Calculated properties

Pd2 Rh1 (space group I4/mmm, No. 139) by r²SCAN → local magnetic moment on Rh 1.31 μ_B, local magnetic moment on Pd 0.50 μ_B